DFT results

Q: What does Meep, on r2SCAN give for B2 TiCo?
A: The contrast of the mask's dense lines is 92.5 % and the mask's difference in best focus between two pitches is 15.7 nm.